Computed values

According to RPBE, MoAl$_2$(131) [Cmcm] (slab: large) has a ΔE$_{ads}$(OH) at the RPBE level of -1.082 eV.